Formula & Symmetry & Theory & Curie temperature [K] & T_MF [K] & Curie–Weiss temperature [K] \\
\hline
Ti5Mn4Ag & No. 123 & DFT (r2SCAN) & 622 & 982 & 970 \\